r²SCAN+rVV10 run on MoSbS4 [P1] finished: volumetric mass density = 3.98 g/cm^3, E_hull (compound itself excluded from the hull) = 50 meV per atom, atomization energy per atom = 4.10 eV atom⁻¹
r2SCAN meta-GGA run on Ag2MgF8 [P2_1/c], 600 K finished: frequency at 50% cumulative lattice thermal conductivity = 43 cm-1, frequency at 90% cumulative lattice thermal conductivity = 191 cm-1
r2SCAN meta-GGA run on Rh3Te4 [C2/m] finished: rhodium phonon band centre = 133 cm-1, tellurium phonon band centre = 126 cm-1
r2SCAN meta-GGA run on Y2TiAl9 [P-3m1] finished: bulk modulus = 89 GPa